[r2SCAN meta-GGA] PtGeS [R3m, no. 160]: total magnetic moment per formula unit = 0.00 μB
[r2SCAN meta-GGA] GaNi3Mo6N2 [R32, no. 155]: total magnetic moment per formula unit = 0.00 μB
[r2SCAN+D4] Hf4C3F2 [P-3m1, no. 164]: total magnetic moment per formula unit = 0.00 μB
[r2SCAN meta-GGA] Ca6P3N [R3, no. 146]: total magnetic moment per formula unit = 0.00 μB
[r2SCAN meta-GGA] V2Co3Na7O12 [C2, no. 5] (remark: another spin order may be lower): total magnetic moment per formula unit = 1.99 μB
[r2SCAN meta-GGA] LaCa4Te5 [I4/mmm, no. 139]: total magnetic moment per formula unit = 0.00 μB
[r2SCAN meta-GGA] Al2AuRh [Fm-3m, no. 225]: total magnetic moment per formula unit = 0.00 μB
[r2SCAN+rVV10] PdNpI6 [C2/m]: total magnetic moment per formula unit = 0.00 μB
[SCAN+rVV10] CoVO3 [R-3] (remark: other calculations of this phase find no net moment): total magnetic moment per formula unit = 2.44 μB
[r2SCAN meta-GGA] Lu31BiO32(O2)16 [Cm]: total magnetic moment per formula unit = 0.00 μB
[r2SCAN meta-GGA] OsCaH8 [P422, no. 89]: total magnetic moment per formula unit = 0.00 μB
[DFT (PBEsol)] CoCu2SiTe4 [I-42m, no. 121] (remark: not the ground state): total magnetic moment per formula unit = 2.48 μB
[r2SCAN meta-GGA] Ti8C7N [Fm-3m, no. 225]: total magnetic moment per formula unit = 0.00 μB
[rSCAN] spinel Cr2FeO4: total magnetic moment per formula unit = 2.00 μB
[r2SCAN meta-GGA] TaTi5O12 [C2/m, no. 12]: total magnetic moment per formula unit = 1.00 μB
[r2SCAN+U] NpLiRbO3 [Cmcm, no. 63]: total magnetic moment per formula unit = 0.00 μB
[r2SCAN+rVV10] C28H30MnN4O8 [P-1]: total magnetic moment per formula unit = 5.00 μB
[DFT (PBEsol)] YGdSb2 [R-3m, no. 166] (remark: another spin order may be lower): total magnetic moment per formula unit = 6.97 μB
[r2SCAN meta-GGA] BiHo6O12 [R-3, no. 148] (remark: 4f moments left out): total magnetic moment per formula unit = 1.00 μB
[r2SCAN+rVV10] Al2ZnSiP4 [Pc, no. 7]: total magnetic moment per formula unit = 0.00 μB
[MS-B86bl] Tm2Pd2In [P4/mbm] (remark: other calculations of this phase find no net moment): total magnetic moment per formula unit = 3.21 μB
[r2SCAN meta-GGA] Li3Ru2Y [P6/mmm, no. 191] (remark: another spin order may be lower): total magnetic moment per formula unit = 1.16 μB
[vdW-DF2] Ni5Co [Cmmm, no. 65]: total magnetic moment per formula unit = 4.78 μB
[r2SCAN meta-GGA] CeMgGa [P-62m] (remark: the magnetic order is undecided): total magnetic moment per formula unit = 0.00 μB